orthorhombic RaSrHf2O6 (space group No. 44)
functional: r²SCAN
E_f: -3.58 eV atom⁻¹

rhombohedral GeTe (germanium telluride) (space group No. 166)
functional: r²SCAN+rVV10
E_f: -0.07 eV atom⁻¹
measured: GeTe (R3m): formation enthalpy -32.64 kJ/mol, or -0.16912 eV/atom (298 K)

HfTi2O6 (space group C2/m)
functional: r²SCANh
E_f: -3.44 eV atom⁻¹

hexagonal W2B7 (space group No. 194)
functional: r²SCAN
E_f: -0.26 eV atom⁻¹

tetragonal TmB2C2 (space group No. 127)
functional: GGA-PBE
E_f: -0.44 eV atom⁻¹

tetragonal CuTl2 (space group No. 140)
functional: r²SCAN
E_f: 0.19 eV atom⁻¹

rhombohedral Al4N3As (space group No. 160)
functional: GGA-PBEsol
E_f: -0.98 eV atom⁻¹

tetragonal La2O2Se (lanthanum oxyselenide) (space group No. 139)
functional: r²SCAN
E_f: -3.39 eV atom⁻¹

2H beta-gallium selenide
functional: vdW-DF-cx
E_f: -0.55 eV atom⁻¹
measured: GaSe (phase not stated): formation enthalpy -145 kJ/mol (single crystal, 298.15 K, combustion and synthesis calorimetry)

monoclinic TlI3 (thallium triiodide) (space group No. 12)
functional: r²SCAN+rVV10
E_f: -0.35 eV atom⁻¹

Li3As (space group Fm-3m)
functional: r²SCANh
E_f: -0.81 eV atom⁻¹
measured: Li3As (P63/mmc): formation enthalpy -340 kJ/mol

rock-salt lanthanum nitride (space group No. 225)
functional: r²SCAN
E_f: -1.52 eV atom⁻¹
measured: formation enthalpy -72 kcal/mol (298 K)